Simulation summary

crystal & space group & method & volume of the unit cell [Å³] & number of atoms in the cell \\
\hline
Ti$_3$C$_2$ & C2/m & PET-MAD-S 1.6 (machine-learned potential) & 244.9 & 20 \\